First-principles data

## rhombohedral InGeTe2 in R-3m, (10-14) surface, outermost layer InGeTe2, subsurface InGeTe2
r2SCAN+rVV10 results
outer atoms move out from slab middle (Te): 0.12 Å
outer atoms move out from slab middle (Ge): -0.17 Å
outer atoms move out from slab middle (In): -0.12 Å